Task: estimate the r2SCAN result for tetragonal AlNi6Si in P4/mmm, no. 123.
Answer: Bader partial charge averaged over Ni sites -0.42 e, Bader partial charge averaged over Al sites 2.05 e and Bader partial charge averaged over Si sites 0.46 e

Task: estimate the r²SCAN+U+rVV10 result for Mn2PdO6 in P-31m.
Answer: Bader partial charge averaged over Mn sites 1.98 e, Bader partial charge averaged over Pd sites 1.49 e and Bader partial charge averaged over O sites -0.91 e

Q: What does r²SCAN shifted to the HSE06 gap give for CaB2S4 in R-3?
A: The direct absorption onset at α = 1 μm⁻¹ is 3.82 eV, the theoretical onset–gap separation (E_onset − E_gap) is 0.00 eV, the direct absorption onset at α = 10 μm⁻¹ is 3.97 eV, the direct optical absorption coefficient α at λ = 589 nm is 0.00 per μm and the limiting efficiency of a 0.5-micrometre-thick solar cell based on the direct absorption spectrum is 0.2 %.

Q: What does r2SCAN give for CsCl-type TcV?
A: The wavelength at the reflectance minimum is 670 nm and the dip reflectivity R_dip is 55 %.

Q: What does HSE06 give for orthorhombic AuCu2GaTe4 in Amm2, no. 38?
A: The average DOS within approximately ±0.4 eV of the Fermi level is 0.340 states/eV per atom.

Q: What does r²SCAN+rVV10 give for rhombohedral CrSe3Si in R-3, no. 148?
A: The average chromium spin moment with its induced spin polarisation included is 3 Bohr magnetons.

Q: What does r²SCAN+rVV10 give for Sr2ScAlTe5 in Cmc21?
A: The Bader volume averaged over Sr sites is 20.5 Å^3, the Bader volume averaged over Sc sites is 12.1 Å^3, the Bader volume averaged over Al sites is 8.2 Å^3 and the Bader volume averaged over Te sites is 45.2 Å^3.

Task: estimate the HSE06 result for the (V_O + H_i) complex in tetragonal zirconium orthosilicate (ZrSiO4) in I41/amd, no. 141.
Answer: pair binding energy (positive = bound) for Fermi level at the valence band maximum -0.13 eV, pair binding energy (positive = bound) for Fermi level at the host's own trapped electron's level 0.76 eV and pair binding energy (positive = bound) for neutral defects 2.33 eV

Task: estimate the LDA result for orthorhombic AlIrMnNi in Pmmm, no. 47.
Answer: formation enthalpy -0.36 eV atom⁻¹

Q: What does r2SCAN give for trigonal CdO6PbTe in P312, no. 149 (on the lattice of CdSnTeO6)?
A: The softest optical mode frequency at q = 0 (negative if unstable) is 52.79 cm⁻¹.

Task: estimate the r2SCAN result for hexagonal Li3Rh2 in P63/mmc, no. 194.
Answer: volume per atom 13.9 Å3/atom

Task: estimate the PBEsol result for Sn2SSe in I41/amd.
Answer: softest optical mode frequency at q = 0 (negative if unstable) -44.33 cm⁻¹

Task: estimate the HSE06 result for elpasolite F6K2NaSc in Fm-3m, no. 225.
Answer: Δn at 193 nm (HSE06 bands) 0.000 and real part of the complex refractive index at 193 nm from HSE06 bands 1.49

Task: estimate the r²SCAN+rVV10 result for monoclinic Na2SbTe4Y in P2/m, no. 10.
Answer: electron effective mass along b 0.14 mₑ, electron effective mass at 2° from the a axis 0.30 mₑ and effective electron mass at 2° to the ab-plane normal 0.47 mₑ

Q: What does r²SCAN+rVV10 give for orthorhombic CrInSe3 in Pnma, no. 62?
A: The NN Cr–Se separation is 2.55 Å and the NN In–Se separation is 2.57 Å.

Q: What does r²SCAN+U give for Ce2InBr8 in C2/m?
A: The effective electron mass at 20° to the ab-plane normal is 0.92 mₑ, the electron effective mass at 20° from the a axis is 4.5 mₑ and the electron effective mass along b is 5.7 mₑ.

Task: estimate the HSE06 result for orthorhombic Ag5Ni3Pt in Imm2, no. 44 (no spin).
Answer: theoretical electronic band gap 0.00 eV

Q: What does PBEsol give for hexagonal CaPt2Zn3 in P6/mmm, no. 191?
A: The average DOS within approximately ±0.2 eV of the Fermi level is 0.326 states/eV per atom, the Hill-averaged shear modulus G_H is 48.45 GPa, the E_Hill is 127.7 GPa, the elastic stiffness c11 is 158.2 GPa, the elastic stiffness c12 is 71.15 GPa and the elastic stiffness c13 is 95.18 GPa.

Task: estimate the PBEsol result for tetragonal Fe7Ir in P4/mmm, no. 123.
Answer: polycrystalline transverse sound velocity 3.064 km/s and elastic Debye temperature θ_D 450.5 K

Task: estimate the r2SCAN result for monoclinic Au2Pd8Sn in C2/m, no. 12.
Answer: stiffness matrix element C11 255 GPa, stiffness matrix element C12 150 GPa, stiffness matrix element C13 117 GPa, stiffness matrix element C22 207 GPa, stiffness matrix element C23 156 GPa and stiffness matrix element C33 251 GPa

Q: What does r²SCAN+rVV10 give for amorphous Ge13Se56S31 (remark: a learned potential made the glass)?
A: The ion-clamped dielectric constant is 5.82 and the relative permittivity ε_r (static) is 7.10.

Q: What does r2SCAN give for U4Os7B6 in Im-3m?
A: The theoretical density is 16.63 g/cm^3, the formation energy ΔE_cp relative to the most competing phases is 196 meV per atom, the cohesive energy is 7.04 eV atom⁻¹ and the density of states at the Fermi energy is 0.36 per eV per atom.

Q: What does r²SCAN+rVV10 give for orthorhombic AlBa3Bi3 in Cmce, no. 64?
A: The electron effective mass for density of states calculations is 0.52 mₑ, the conduction band effective density of states N_c at 300 K is 9.3e+18 cm⁻³, the E_CB2 − E_CB1 is 0.29 eV, the effective mass (holes) is 0.54 mₑ, the m*_DOS,h is 0.66 mₑ and the valence-band effective DOS at 300 K is 1.4e+19 cm⁻³.

Q: What does r²SCAN+D3(BJ) give for a two-dimensional crystal of monoclinic PtS8Sn2V in Cm, no. 8 (1 layer)?
A: The net magnetization is 0.08 μ_B/atom.